{"formula": "TiTa3V8", "sg": "P3m1", "xc": "DFT-r2SCAN", "atomic volume [Å3/atom]": 14.8}